{"formula": "InAu3Y4", "sg": "P4/mmm", "xc": "r2SCAN", "width of the hyperbolic frequency range [eV]": 0.00, "avg. Im ε_inter for λ from 800 to 2500 nm": 28}
{"formula": "HfGe on Si(111)", "xc": "r2SCAN with HSE06 band edges", "φ_Bn [eV]": 0.0401, "φ_Bp [eV]": 1.08}
{"formula": "ordered Cs0.5Na0.5Br", "sg": "R-3m", "case": "P = 3 GPa", "xc": "HSE06", "calculated bandgap [eV]": 5.39}
{"formula": "tetragonal gadolinium molybdate (101)", "case": "O-terminated, with O and O beneath", "xc": "r2SCAN", "atom-projected moment m of the Gd atoms closest to the surface [μB]": 6.82}
{"formula": "Hf5ScSi4", "sg": "P4/m", "xc": "r2SCAN", "largest atom-resolved magnetic moment [μB]": 0.16, "μ_0M_s [T]": 0.05, "absolute spin polarisation at the Fermi level [%]": 1}
{"formula": "Y5Ca3", "sg": "P4/mmm", "xc": "r2SCAN", "ρλ figure of merit along the worst transport axis [×10⁻¹⁶ Ω m²]": 638}
{"formula": "CdCl2/MoSi2N4 bilayer", "xc": "r2SCAN+rVV10", "interface binding energy [meV Å⁻²]": 14.2, "interlayer distance [Å]": 3.27, "interface dipole barrier [eV]": 0.00638}
{"formula": "Ga3CuSc2 (11-20)", "sg": "P3m1", "case": "10.5 Å thick film", "xc": "r2SCAN", "electronic density of states near the Fermi level (within about 0.2 eV) [states/eV per atom]": 0.504}